Tl₂Hf(BO₃)₂ (R3̄m) by r²SCAN+rVV10 => volume of the unit cell (hexagonal axes, Z = 3) 457.7 Å³
AgSeS (R3m) by DFT (r2SCAN) => unit-cell volume (hexagonal axes, Z = 3) 206.3 Å³, volume per atom 22.92 Å³